First-principles data

Au3Ag [Pmm2] by MS-PBEl -> conventional cell volume 68.20 Å³, number of formula units Z 1